{"formula": "TiVO₄", "sg": "I4̄m2", "xc": "HLE17", "magnetic moment [μB per formula unit]": 1.00}
{"formula": "TlZnF₃", "sg": "Pm3̄m", "xc": "HSE06 hybrid DFT", "magnetic moment [μB per formula unit]": 0.00}
{"formula": "LiBeP", "sg": "P6₃mc", "xc": "HSE06+D3", "magnetic moment [μB per formula unit]": 0.00}
{"formula": "L12 Mn₃Ge", "sg": "Pm3̄m", "xc": "r2SCAN meta-GGA", "magnetic moment [μB per formula unit]": 0.00}
{"formula": "RuO₂", "sg": "P4₂/mnm", "xc": "DFT (PBE)", "magnetic moment [μB per formula unit]": 0.00}
{"formula": "KPtSbO4", "sg": "Pnma", "xc": "r2SCAN meta-GGA", "magnetic moment [μB per formula unit]": 0.00}
{"formula": "Ta₃Mn₃C", "sg": "P4/mmm", "xc": "r2SCAN meta-GGA", "magnetic moment [μB per formula unit]": 3.18}
{"formula": "Tl₂MnSiSe₄", "sg": "I4̄2m", "xc": "DFT (PBEsol)", "remark": "not the ground state", "magnetic moment [μB per formula unit]": 5.00}
{"formula": "NbAsO₅", "sg": "P1̄", "xc": "r2SCAN meta-GGA", "magnetic moment [μB per formula unit]": 0.00}
{"formula": "YO(OH)", "sg": "P2₁3", "xc": "DFT (PBE)", "magnetic moment [μB per formula unit]": 0.00}
{"formula": "Ca₂ZnSb₂", "sg": "Pm", "xc": "r2SCAN+rVV10", "magnetic moment [μB per formula unit]": 0.00}
{"formula": "Ba₂NbVO₆", "sg": "I4/mmm", "xc": "r2SCAN+U", "magnetic moment [μB per formula unit]": 0.00}